Calculated properties

| formula | symmetry | functional | result |
|---|---|---|---|
| RbUSe2Cl | P21/m | r²SCAN+rVV10 | cell volume V (Z = 2) 332.1 Å³ |
| FePd6Zn5 | C2/m | DFT (r2SCAN) | cell volume V 334.2 Å³; number of atoms in the cell 24 |
| tetragonal intermetallic PdRh3 | P4/mmm | DFT-LDA | cell volume V (Z = 1) 53.88 Å³ |
| trigonal intermetallic Ag3In2 | P-3m1 | DFT (PBEsol) | cell volume V 102.4 Å³; number of atoms in the cell 5 |
| Mg2ZnSTe2 | Imm2 | PBEsol+D3 | cell volume V 325.5 Å³; number of atoms in the cell 12 |
| rhombohedral intermetallic LiCa3Mg | R3m | r²SCAN+rVV10 | cell volume V (hexagonal axes, Z = 3) 507.6 Å³; volume per atom 33.84 Å³ |
| tetragonal zirconium copper germanide Zr4CuGe | I422 | DFT (r2SCAN) | cell volume V (Z = 2) 235.8 Å³ |
| tetragonal intermetallic RuFe3Al4 | P4/mmm | vdW-DF2 | cell volume V 102.8 Å³; number of formula units Z 1 |